DFT results

Cr2Cu5Ga3 (C2/m)
functional: r2SCAN meta-GGA
cell volume per atom: 12.7 Å3/atom

Ca$_{6}$As$_{2}$ON (P4/mmm)
functional: r2SCAN meta-GGA
bare plasma frequency ω$_{pl}$: 2.66 eV
√⟨v_F²⟩: 4.52 ×10⁵ m/s
ρλ: 33.1 ×10⁻¹⁶ Ω m²
smallest principal plasma frequency: 2.33 eV
ω$_{p}$,max: 2.81 eV
ρλ product along the best axis: 29.3 ×10⁻¹⁶ Ω m²

MnAl$_{3}$ (I4/mmm)
functional: r2SCAN meta-GGA
logarithmic volume derivative of the magnetic moment: 1.19
bulk modulus: 91.8 GPa

PbSn$_{3}$Br$_{8}$ (R-3m)
functional: r²SCAN+rVV10
electron band mass: 0.48 m₀